Formula & Symmetry & Method & Computed onset above band gap [eV] & Onset of direct absorption at 10 per μm [eV] & Direct absorption at 589 nm [per μm] & Efficiency of an ideal solar cell 0.5 μm thick by direct absorption [%] \\
\hline
indium monosulfide & I4/mmm & r2SCAN shifted to the HSE06 gap & 1.05 & 2.39 & 5.1 & 6.8 \\
MgCu2SiSe3S & Cm & r2SCAN shifted to the HSE06 gap & 0.08 & 3.18 & 0.00 & 15.4 \\
Ag3SbTe3 & R-3 & r2SCAN+rVV10 shifted to the HSE06 gap & 0.24 & 1.22 & 80 & 24.4 \\
CdYCsTe3 & Cmcm & r2SCAN+rVV10 shifted to the HSE06 gap & 0.15 & 2.97 & 0.00 & 13.1 \\